DFT results

- CaCdSn (space group P-62m): PET-OMAD, quasi-harmonic to first order, on a structure that the potential relaxed and DFT didn't mean linear thermal expansion at 300 K by a learned potential 18.7 10⁻⁶/K, thermal expansion along a at 300 K by a learned potential 19.8 10⁻⁶/K, thermal expansion along b at 300 K by a learned potential 19.8 10⁻⁶/K, thermal expansion along c at 300 K by a learned potential 16.7 10⁻⁶/K
- lead bismuth oxyiodide (space group Pnma): r2SCAN+rVV10 density 8.58 g/cm³, energy above competing phases -60 meV/atom, cohesive energy 3.82 eV/atom